Calculated properties

When VTaS5 [P-1] is calculated with GGA-PBEsol, the cell volume V is 255.9 Å³ and the number of formula units Z is 2. We ran r²SCAN on KLa2BiO6 [P-3m1] and found that its cell volume V is 158.8 Å³, its number of formula units Z is 1 and its volume per atom is 15.88 Å³. When chalcopyrite cadmium tin phosphide [I-42d] is calculated with r²SCAN, the cell volume V (Z = 4) is 408.4 Å³. When YInTe2 [R-3m] is calculated with r2SCAN+rVV10, the cell volume V (hexagonal axes, 12 atoms) is 399.0 Å³. We ran r2SCAN+rVV10 on AuCs4Cl5 [Amm2] and found that its cell volume V (40 atoms) is 1302 Å³ and its volume per atom is 32.56 Å³. When AlCdRhIr [F-43m] is calculated with OFR2, the cell volume V is 236.6 Å³ and the number of atoms in the cell is 16. When Cd2Sn2SeTe3 [R3m] is calculated with r²SCAN, the cell volume V (hexagonal axes, 24 atoms) is 690.9 Å³. We ran r²SCAN on BaLi2Te2 [P-3m1] and found that its cell volume V is 158.0 Å³ and its number of atoms in the cell is 5. When ZnMg3O4 [Cm] is calculated with LDA, the cell volume V is 349.0 Å³ and the number of formula units Z is 4. We ran TM on In2B3N5 [I-4m2] and found that its cell volume V (Z = 2) is 180.8 Å³ and its volume per atom is 9.039 Å³. We ran r²SCAN on Sb3S3O [P63/m] and found that its cell volume V (Z = 2) is 341.5 Å³. When C14H13ClO4 [P-1] is calculated with r2SCAN+rVV10, the cell volume V (64 atoms) is 611.2 Å³.